Q: What does r²SCAN+rVV10 give for KTlZnCl4 (P21/m)?
A: The closest Zn–Cl contact distance is 2.23 Å, the closest K–Cl contact distance is 3.09 Å and the closest Tl–Cl contact distance is 3.17 Å.

Q: What does r²SCAN+rVV10 give for Rb$_{3}$PaU$_{2}$As$_{6}$ (C2/m)?
A: The closest U–As contact distance is 2.83 Å, the closest Pa–As contact distance is 2.85 Å and the closest Rb–As contact distance is 3.51 Å.

Q: What does r²SCAN give for Ir3GeB (P21/m)?
A: The closest Ir–B contact distance is 2.16 Å and the closest Ir–Ge contact distance is 2.51 Å.

Task: estimate the r²SCAN result for MgPt$_{2}$Ga$_{2}$ (Pmmn).
Answer: closest Pt–Ga contact distance 2.55 Å and closest Mg–Pt contact distance 2.65 Å

Q: What does r²SCAN give for Mg$_{2}$Ag$_{5}$In$_{5}$ (Pmmm)?
A: The closest Ag–In contact distance is 2.71 Å and the closest Mg–Ag contact distance is 2.93 Å.

Task: estimate the r²SCAN result for Li$_{2}$AgBiCl$_{6}$ (R3).
Answer: closest Li–Cl contact distance 2.47 Å, closest Ag–Cl contact distance 2.67 Å and closest Bi–Cl contact distance 2.71 Å

Task: estimate the r²SCAN+rVV10 result for Cs2Pd3US6 (Fmmm, no. 69).
Answer: closest Pd–S contact distance 2.35 Å, closest U–S contact distance 2.72 Å and closest Cs–S contact distance 3.39 Å

Q: What does r²SCAN+rVV10 give for C$_{16}$H$_{16}$HgN$_{2}$O$_{8}$S$_{2}$ (P-1)?
A: The closest H–C contact distance is 1.08 Å, the closest C–O contact distance is 1.23 Å, the closest N–O contact distance is 1.24 Å, the shortest C–C distance is 1.38 Å, the closest C–S contact distance is 1.77 Å and the closest Hg–S contact distance is 2.44 Å.

Task: estimate the r²SCAN result for Y$_{4}$IrAg (F-43m).
Answer: closest Y–Ir contact distance 2.79 Å, shortest Ag–Ag distance 3.08 Å and closest Y–Ag contact distance 3.25 Å

Task: estimate the r²SCAN result for Ca$_{2}$PbTeO$_{6}$ (R3).
Answer: closest Te–O contact distance 1.92 Å, closest Ca–O contact distance 2.30 Å and closest Pb–O contact distance 2.34 Å

Task: estimate the r²SCAN result for La$_{2}$AgMnSe$_{5}$ (Cmcm).
Answer: closest Mn–Se contact distance 2.49 Å, closest Ag–Se contact distance 2.60 Å and closest La–Se contact distance 3.08 Å

Q: What does r²SCAN+U give for YBi$_{2}$NiO$_{6}$ (R3)?
A: The closest Ni–O contact distance is 2.10 Å, the closest Y–O contact distance is 2.20 Å and the closest Bi–O contact distance is 2.26 Å.

Q: What does r²SCAN give for Hf$_{3}$TiC$_{2}$Sb$_{2}$ (P3m1)?
A: The closest Ti–C contact distance is 2.22 Å, the closest Hf–C contact distance is 2.28 Å, the closest Ti–Sb contact distance is 2.86 Å and the closest Hf–Sb contact distance is 2.98 Å.

Q: What does r²SCAN+U+rVV10 give for MnSn$_{2}$(BO$_{3}$)$_{2}$ (C2/m)?
A: The closest B–O contact distance is 1.37 Å, the closest Mn–O contact distance is 2.15 Å and the closest Sn–O contact distance is 2.15 Å.

Q: What does r²SCAN+rVV10 give for CaSc$_{2}$Te$_{4}$ (Imma)?
A: The closest Sc–Te contact distance is 2.88 Å and the closest Ca–Te contact distance is 3.06 Å.

Task: estimate the r²SCAN result for Ag$_{12}$GaAl$_{6}$ (R-3).
Answer: closest Ag–Al contact distance 2.78 Å and closest Ag–Ga contact distance 2.87 Å

Task: estimate the r²SCAN result for Pd$_{2}$AuGe$_{4}$ (R-3m).
Answer: closest Pd–Ge contact distance 2.53 Å and closest Au–Ge contact distance 2.73 Å

Q: What does r²SCAN+U give for Ag$_{5}$CrCl$_{8}$ (Cmmm)?
A: The closest Cr–Cl contact distance is 2.37 Å and the closest Ag–Cl contact distance is 2.69 Å.

Task: estimate the r²SCAN+rVV10 result for C$_{12}$H$_{14}$BiBr$_{5}$N$_{2}$ (P2$_{1}$/c).
Answer: closest H–C contact distance 1.08 Å, closest N–C contact distance 1.34 Å, shortest C–C distance 1.37 Å, closest H–Br contact distance 2.59 Å and closest Bi–Br contact distance 2.83 Å

Task: estimate the r²SCAN result for Sr$_{2}$Al$_{7}$Si (P-4m2).
Answer: shortest Al–Al distance 2.62 Å, closest Al–Si contact distance 2.62 Å and closest Sr–Al contact distance 3.44 Å

Task: estimate the r²SCAN result for CsBa$_{2}$BiO$_{5}$ (Immm).
Answer: closest Bi–O contact distance 2.11 Å, closest Ba–O contact distance 2.60 Å and closest Cs–O contact distance 3.30 Å

Task: estimate the r²SCAN result for W2B (I4/mcm).
Answer: shortest B–B distance 2.38 Å and closest W–B contact distance 2.38 Å

Q: What does r²SCAN give for β-SnF$_{2}$ (P2$_{1}$2$_{1}$2$_{1}$)?
A: The closest Sn–F contact distance is 2.08 Å.

Q: What does r²SCAN+rVV10 give for Rb$_{2}$PbI$_{2}$Br$_{2}$ (I4/mmm)?
A: The closest Pb–Br contact distance is 2.91 Å, the closest Pb–I contact distance is 3.18 Å and the closest Rb–I contact distance is 3.59 Å.